First-principles data

[r2SCAN] La₅Sc (space group Cmmm): magnetisation = 0.057 T, spin polarisation at Fermi level = 12 %
[r2SCAN] YAu4Bi (space group F-43m): interband ε2 (3 eV) = 17, interband ε2 (5 eV) = 6.2
[r2SCAN] Mg₃PtSn (space group C2/m): formation energy = -0.47 eV/atom
[r2SCAN+SOC] YIr₄B₄ (space group P4₂/n), negative charge carriers (e⁻) (remark: The undoped crystal's own electrons and holes change the coefficient by 10 μV/K or more up to 10²¹ per cm³ at 300 K, up to 10²¹ at 600 K and up to 10²¹ at 900 K, and the second set's often at heavier doping and lower temperature too. Those values, of which some even have their sign reversed, hang on the overlap, and on giving electrons and holes the same relaxation time. r2SCAN can close a real gap. HSE06 gives these bands no gap): Seebeck coefficient at 300 K (doping 1e+18 per cm³) = 9 μV/K, Seebeck coefficient at 300 K (doping 1e+19 per cm³) = 9 μV/K, Seebeck coefficient at 300 K (doping 1e+20 per cm³) = 10 μV/K, Seebeck coefficient at 300 K (doping 1e+21 per cm³) = 10 μV/K
[r2SCAN+U shifted to the HSE06 gap] AuCrF₆ (space group R3̄): calculated onset above band gap = 0.04 eV, onset of direct absorption at 10 per μm = 2.37 eV, direct absorption at 589 nm = 0.00 per μm, efficiency of an ideal solar cell 0.5 μm thick by direct absorption = 13.3 %
[r2SCAN] V₃MnPd₁₂ (space group P4/mmm): states at the Fermi level = 0.63 per eV per atom
[r2SCAN] Pd₂B (space group Pnnm): bulk modulus = 186 GPa
[r2SCAN+rVV10] GaSe/TeO₂ bilayer: binding energy = 13.5 meV/Å², spacing = 3.18 Å, interface dipole = 0.0287 eV
[r2SCAN] Cu6OF11 (space group P1): elastic constant (C44) = 40.2 GPa, elastic constant (C55) = 37.0 GPa, elastic constant (C66) = 81.5 GPa, elastic constant (C14) = -1.3 GPa, elastic constant (C15) = -21.4 GPa, elastic constant (C16) = -4.8 GPa
[r2SCAN+rVV10] CsLiThBr₆ (space group P3̄1c): nearest neighbours (Li–Br) = 2.75 Å, nearest neighbours (Th–Br) = 2.84 Å, nearest neighbours (Cs–Br) = 3.57 Å
[r2SCAN] SrRuIrB2 (space group I-4m2): interband ε2 (3 eV) = 7.1, interband ε2 (5 eV) = 7.6
[r2SCAN+rVV10] BeNiF₆ (010) surface (space group P2₁/c): surface semilocal electron affinity = 8.20 eV, surface semilocal ionisation energy = 9.62 eV